Computed values

According to DFT-r2SCAN, ScCo3Ru3P4 (P-6m2) has an electric field gradient Vzz at Sc of -1.81 ×10²¹ V/m², an EFG asymmetry (Sc) of 0.03, an absolute value of the nuclear quadrupole coupling constant of scandium of 9.64 MHz, a highest nuclear quadrupole resonance frequency of scandium of 2.07 MHz, an electric field gradient Vzz at Co of -2.18 ×10²¹ V/m² and an EFG asymmetry (Co) of 0.59.
According to DFT-r2SCAN, GaOSc4Zn (Cmcm) has an electric field gradient Vzz at Zn of 3.19 ×10²¹ V/m², an EFG asymmetry (Zn) of 0.09, an absolute value of the nuclear quadrupole coupling constant of zinc of 9.41 MHz, a highest nuclear quadrupole resonance frequency of zinc of 2.82 MHz, an electric field gradient Vzz at Ga of -0.88 ×10²¹ V/m² and an EFG asymmetry (Ga) of 0.17.
According to DFT-r2SCAN, B2GaMg2Rh5 (P4/mbm) has an electric field gradient Vzz at Mg of -0.47 ×10²¹ V/m², an EFG asymmetry (Mg) of 0.79, an absolute value of the nuclear quadrupole coupling constant of magnesium of 2.25 MHz, a highest nuclear quadrupole resonance frequency of magnesium of 0.616 MHz, an electric field gradient Vzz at Ga of 3.70 ×10²¹ V/m² and an EFG asymmetry (Ga) of 0.00.
At the DFT-r2SCAN level, I4Na2O15U (C2) shows an electric field gradient Vzz at U of 87.0 ×10²¹ V/m² and an EFG asymmetry (U) of 0.51.
According to DFT-r2SCAN, Al9DyNi3 (R32) has an electric field gradient Vzz at Ni of 0.77 ×10²¹ V/m², an EFG asymmetry (Ni) of 0.35, an absolute value of the nuclear quadrupole coupling constant of nickel of 3.01 MHz and a highest nuclear quadrupole resonance frequency of nickel of 1.54 MHz.
At the DFT-r2SCAN level, AgGaAl5 (P4/mmm) shows an electric field gradient Vzz at Ag of -6.16 ×10²¹ V/m², an EFG asymmetry (Ag) of 0.00, an electric field gradient Vzz at Ga of 0.40 ×10²¹ V/m², an EFG asymmetry (Ga) of 0.00, an absolute value of the nuclear quadrupole coupling constant of gallium of 1.67 MHz and a highest nuclear quadrupole resonance frequency of gallium of 0.836 MHz.
At the DFT-r2SCAN level, Ag12Al6Zn (R-3) shows an electric field gradient Vzz at Zn of -0.88 ×10²¹ V/m², an EFG asymmetry (Zn) of 0.00, an absolute value of the nuclear quadrupole coupling constant of zinc of 2.60 MHz, a highest nuclear quadrupole resonance frequency of zinc of 0.779 MHz, an electric field gradient Vzz at Al of -0.31 ×10²¹ V/m² and an EFG asymmetry (Al) of 0.92.
According to DFT-r2SCAN, AlHf3Pd12 (P4/mmm) has an electric field gradient Vzz at Al of 0.01 ×10²¹ V/m².
According to r²SCAN+rVV10, La2AsSe (R-3m) has an electric field gradient Vzz at La of 0.42 ×10²¹ V/m², an EFG asymmetry (La) of 0.00, an absolute value of the nuclear quadrupole coupling constant of lanthanum of 2.09 MHz, a highest nuclear quadrupole resonance frequency of lanthanum of 0.447 MHz, an electric field gradient Vzz at As of 1.09 ×10²¹ V/m² and an EFG asymmetry (As) of 0.00.
According to DFT-r2SCAN, CoNiPt2 (P4/mmm) has an electric field gradient Vzz at Co of -4.48 ×10²¹ V/m², an EFG asymmetry (Co) of 0.00, an absolute value of the nuclear quadrupole coupling constant of cobalt of 45.5 MHz, a highest nuclear quadrupole resonance frequency of cobalt of 9.76 MHz, an electric field gradient Vzz at Ni of 1.96 ×10²¹ V/m² and an EFG asymmetry (Ni) of 0.00.
According to DFT-r2SCAN, CuMg2 (Fddd) has an electric field gradient Vzz at Cu of -3.31 ×10²¹ V/m², an EFG asymmetry (Cu) of 0.09, an absolute value of the nuclear quadrupole coupling constant of copper of 17.6 MHz and a highest nuclear quadrupole resonance frequency of copper of 8.81 MHz.
At the DFT-r2SCAN level, CuGe2In3La3 (P-62m) shows an electric field gradient Vzz at La of 5.40 ×10²¹ V/m², an EFG asymmetry (La) of 0.26, an absolute value of the nuclear quadrupole coupling constant of lanthanum of 26.9 MHz, a highest nuclear quadrupole resonance frequency of lanthanum of 5.73 MHz, an electric field gradient Vzz at Cu of -1.40 ×10²¹ V/m² and an EFG asymmetry (Cu) of 0.00.
According to DFT-r2SCAN, Ga3Ni12Ta (P4/mmm) has an electric field gradient Vzz at Ta of 2.87 ×10²¹ V/m², an EFG asymmetry (Ta) of 0.00, an absolute value of the nuclear quadrupole coupling constant of tantalum of 220 MHz and a highest nuclear quadrupole resonance frequency of tantalum of 47.2 MHz.
According to DFT-r2SCAN, La2Ni2Ge2C (C2/m) has an electric field gradient Vzz at La of 7.04 ×10²¹ V/m², an EFG asymmetry (La) of 0.71, an absolute value of the nuclear quadrupole coupling constant of lanthanum of 35.1 MHz, a highest nuclear quadrupole resonance frequency of lanthanum of 7.11 MHz, an electric field gradient Vzz at Ni of 2.70 ×10²¹ V/m² and an EFG asymmetry (Ni) of 0.54.
At the DFT-r2SCAN level, HfTiZn (P4/nmm) shows an electric field gradient Vzz at Hf of -0.59 ×10²¹ V/m², an EFG asymmetry (Hf) of 0.00, an absolute value of the nuclear quadrupole coupling constant of hafnium of 48.3 MHz, a highest nuclear quadrupole resonance frequency of hafnium of 10.4 MHz, an electric field gradient Vzz at Ti of 0.90 ×10²¹ V/m² and an EFG asymmetry (Ti) of 0.00.
At the r²SCAN+U level, FeGa2O6V (C2/c) shows an electric field gradient Vzz at Fe of 17.5 ×10²¹ V/m², an EFG asymmetry (Fe) of 0.10, an electric field gradient Vzz at Ga of -2.74 ×10²¹ V/m², an EFG asymmetry (Ga) of 0.81, an absolute value of the nuclear quadrupole coupling constant of gallium of 11.3 MHz and a highest nuclear quadrupole resonance frequency of gallium of 6.26 MHz.